DFT results

Compound	Space group	Theory	Result
NbTaAgLiO₆	R3	DFT-PBEsol	cell volume V (hexagonal axes, Z = 3) 342.2 Å³
LaPtSn	P-6m2	PET-MAD-S 1.6 (machine-learned potential)	unit cell volume (Z = 1) 76.19 Å³; volume per atom 25.40 Å³
Ti₃O₅ (trititanium pentoxide)	C2/m	DFT-r2SCAN	unit-cell volume 341.1 Å³; number of formula units Z 4; volume per atom 10.66 Å³
Ga₄HgSb₄Te	R3m	DFT-r2SCAN	unit cell volume (hexagonal axes) 900.6 Å³; number of formula units Z 3; volume per atom 30.02 Å³
ilmenite sodium bismuthate	-	r²SCANh	volume of the unit cell (hexagonal axes, 30 atoms) 424.8 Å³
MoNaF₆	Fm3̄m	DFT-r2SCAN	unit-cell volume (Z = 4) 574.4 Å³
GaCo₂FeTi₂	Cmcm	SevenNet-0 (machine-learned potential)	volume of the conventional unit cell (24 atoms) 311.9 Å³; volume per atom 13.00 Å³
BaCa2Sb2	I4/mmm	HSEsol	cell volume (10 atoms) 359.9 Å³
Ag₂YBa	P4/mmm	SevenNet-l3i5 (machine-learned potential)	unit-cell volume 118.3 Å³; number of atoms in the cell 4
Ga₂S₃O₁₀F₄	Cm	r²SCAN+rVV10	unit cell volume (38 atoms) 476.5 Å³; volume per atom 12.54 Å³
Bi₂Sn₂Ni₉	I4mm	DFT-r2SCAN	unit cell volume 380.1 Å³; number of atoms in the cell 26
Mo2Ag2CuAl3	P4mm	PET-MAD-S 1.6 (machine-learned potential)	volume of the unit cell 121.7 Å³; number of formula units Z 1; volume per atom 15.21 Å³
Al₂HgTe₄	I4̄2m	r²SCAN+rVV10	cell volume V 445.9 Å³; number of atoms in the cell 14
Pb2H2O2ClBr	P3m1	DFT-PBEsol	unit-cell volume 151.5 Å³; number of formula units Z 1; volume per atom 18.93 Å³
Sr₃BaAsGe₃	Pmm2	PET-MAD-S 1.6 (machine-learned potential)	unit-cell volume 238.6 Å³; number of formula units Z 1; volume per atom 29.83 Å³
AgUSb₂	P4/nmm	DFT-PBEsol	unit cell volume (8 atoms) 184.5 Å³